Computed values

Compound; Symmetry; Method; Cell volume V [Å³]; Number of atoms in the cell
lanthanum scandate (LaScO3); P2/m; DFT-PBEsol; 137.9; 10